First-principles data

At the r2SCAN with HSE06 band edges level, As incorporated on the Si sublattice (As_Si) in benitoite-type BaSi4O9 (Wyckoff site 6k, x = 0.45, y = 0.03, z = 0.25) shows a zero-phonon line for electron capture in charge state 0 of 3.13 eV, a reorganization energy for electron capture by the q = 0 defect of 1.93 eV, an average phonon energy ⟨ħω⟩ for electron trapping at a defect of charge 0 of 71 meV, a Huang–Rhys factor S (lower bound, electron capture, q = 0) of 27.0, a configuration-coordinate crossing-point barrier for electron capture by the 0 charge state of 0.19 eV and a PL peak position for radiative electron capture by the 0 charge state of 1.21 eV.